Calculated properties

[r2SCAN+rVV10] KLaSiS4 (P21, no. 4): cell volume V = 355.6 Å³, number of atoms in the cell = 14
[r2SCAN+U] ZrVO4 (C2/m, no. 12): cell volume V (24 atoms) = 315.4 Å³
[HSE06] AuCu (Pm-3m, no. 221): cell volume V (Z = 1) = 29.58 Å³
[PBEsol] Ca2ScAg3 (P4/mmm, no. 123): cell volume V (Z = 1) = 134.3 Å³
[r2SCAN+D3(BJ)] Bi4Sb2Se3 (P-3m1, no. 164): cell volume V (Z = 1) = 270.7 Å³, volume per atom = 30.07 Å³
[r2SCAN+rVV10] VSe5 (Cmcm): cell volume V (24 atoms) = 572.6 Å³
[r2SCAN+rVV10] Cd3GaS4Cl (I-4): cell volume V = 1776 Å³, number of formula units Z = 8
[PBEsol] Cs2TlI3 (Immm, no. 71): cell volume V = 603.8 Å³, number of formula units Z = 2
[r2SCAN] HP-LaPtSn: cell volume V (9 atoms) = 215.2 Å³
[Stillinger-Weber (force field)] Cd2Zn3SSe4 (R3m): cell volume V (hexagonal axes) = 723.4 Å³, number of formula units Z = 3, volume per atom = 24.11 Å³
[r2SCAN+rVV10] RuC3O4Br2 (Cm): cell volume V (40 atoms) = 753.6 Å³
[SevenNet-l3i5+D3(BJ) (machine-learned potential)] KZrF5 (Immm, no. 71): cell volume V = 287.9 Å³, number of formula units Z = 2
[r2SCAN] ZrTi3N4 (Cmmm, no. 65): cell volume V = 162.7 Å³, number of formula units Z = 2
[PET-OMat-S+D3(BJ) (machine-learned potential)] AgCd2GaSe4 (I-42m, no. 121): cell volume V (16 atoms) = 426.6 Å³
[PET-MAD-S 1.6 (machine-learned potential)] AgCu2Sn (F-43m, no. 216): cell volume V (Z = 4) = 253.1 Å³, volume per atom = 15.82 Å³
[r2SCAN+rVV10] LiReO4 (I-4, no. 82): cell volume V (Z = 2) = 254.4 Å³
[LDA] Ni6BiSb (Cmmm, no. 65): cell volume V (16 atoms) = 200.9 Å³
[LDA] ordered Zr0.5Hf0.5Si (Pmmn, no. 59): cell volume V (8 atoms) = 136.8 Å³
[r2SCAN] ZrTa3C4 (R-3m, no. 166): cell volume V (hexagonal axes, 24 atoms) = 276.7 Å³, volume per atom = 11.53 Å³
[PBEsol] Ca2CoNiN2 (Pmmm, no. 47): cell volume V = 85.55 Å³, number of formula units Z = 1
[r2SCAN] Ca2Cu3InGe4 (P-4m2, no. 115): cell volume V (Z = 1) = 186.1 Å³
[PBEsol] MoAlSb (I4mm, no. 107): cell volume V = 101.2 Å³, number of atoms in the cell = 6, volume per atom = 16.87 Å³
[r2SCAN] Ni5Si3 (Pbam, no. 55): cell volume V = 170.4 Å³, number of formula units Z = 2
[PET-OMat-S (machine-learned potential)] SrHOI (P63mc, no. 186): cell volume V (Z = 2) = 186.5 Å³
[Tersoff (force field)] orthorhombic tridymite (SiO2) (C2221): cell volume V (24 atoms) = 376.8 Å³
[LDA] CuTa2P3F3 (Cm): cell volume V (18 atoms) = 275.4 Å³
[r2SCAN] Mg3Y3Hg3Tl2In (Imm2, no. 44): cell volume V (24 atoms) = 571.8 Å³
[r2SCAN] AlZr3Ti5WO20 (P-1): cell volume V = 630.0 Å³, number of atoms in the cell = 60, volume per atom = 10.50 Å³
[PET-MAD-S 1.6 (machine-learned potential)] InAl2P2As (Imm2, no. 44): cell volume V (Z = 2) = 275.3 Å³
[MACE-MPA-0 (machine-learned potential)] FePdAl2 (P4/mmm, no. 123): cell volume V (4 atoms) = 51.53 Å³
[PBEsol] Fe4Se5 (Cmcm) (remark: not the ground state): cell volume V (36 atoms) = 557.0 Å³
[PBEsol] CoNiCu6Al4 (C2/m, no. 12): cell volume V (Z = 2) = 297.7 Å³, volume per atom = 12.40 Å³